Simulation summary

When LiTl2ScF6 (space group Fm-3m) is calculated with r2SCAN shifted to the HSE06 gap, the E_onset (direct absorption, α = 10/μm) is 5.65 eV, the direct-transition absorption coefficient α(589 nm) is 0.00 per μm and the ideal solar cell efficiency η (thickness L = 0.5 μm, direct absorption) is 0.0 %.

We ran r2SCAN shifted to the HSE06 gap on Cs2Cu2F7 (space group C2/m, #12) and found that its E_onset (direct absorption, α = 10/μm) is 1.14 eV and its ideal solar cell efficiency η (thickness L = 0.5 μm, direct absorption) is 31.0 %.

When Cs2NaScH6 (space group Fm-3m) is calculated with r2SCAN shifted to the HSE06 gap, the E_onset (direct absorption, α = 10/μm) is 4.37 eV, the direct-transition absorption coefficient α(589 nm) is 0.00 per μm and the ideal solar cell efficiency η (thickness L = 0.5 μm, direct absorption) is 0.0 %.

When Cs2LaPuO6 (space group Fm-3m) is calculated with r2SCAN shifted to the HSE06 gap, the E_onset (direct absorption, α = 10/μm) is 3.31 eV, the direct-transition absorption coefficient α(589 nm) is 0.00 per μm and the ideal solar cell efficiency η (thickness L = 0.5 μm, direct absorption) is 2.5 %.

We ran r2SCAN+rVV10 shifted to the HSE06 gap on Rb2LiCmI6 (space group Fm-3m) and found that its E_onset (direct absorption, α = 10/μm) is 5.04 eV, its direct-transition absorption coefficient α(589 nm) is 0.00 per μm and its ideal solar cell efficiency η (thickness L = 0.5 μm, direct absorption) is 0.0 %.

We ran r2SCAN shifted to the HSE06 gap on Rb2NaAlH6 (space group Fm-3m, #225) and found that its E_onset (direct absorption, α = 10/μm) is 5.67 eV, its direct-transition absorption coefficient α(589 nm) is 0.00 per μm and its ideal solar cell efficiency η (thickness L = 0.5 μm, direct absorption) is 0.0 %.

When Fr2CdFe(CN)6 (space group Fm-3m, #225) is calculated with r2SCAN shifted to the HSE06 gap, the E_onset (direct absorption, α = 10/μm) is 6.05 eV, the direct-transition absorption coefficient α(589 nm) is 0.00 per μm and the ideal solar cell efficiency η (thickness L = 0.5 μm, direct absorption) is 0.0 %.

When Cs2USe3 (space group C2/m, #12) is calculated with r2SCAN+rVV10 shifted to the HSE06 gap, the E_onset (direct absorption, α = 10/μm) is 3.44 eV, the direct-transition absorption coefficient α(589 nm) is 0.00 per μm and the ideal solar cell efficiency η (thickness L = 0.5 μm, direct absorption) is 7.9 %.

When Ba2SrSeO6 (space group Fm-3m) is calculated with r2SCAN shifted to the HSE06 gap, the E_onset (direct absorption, α = 10/μm) is 5.94 eV, the direct-transition absorption coefficient α(589 nm) is 0.00 per μm and the ideal solar cell efficiency η (thickness L = 0.5 μm, direct absorption) is 0.0 %.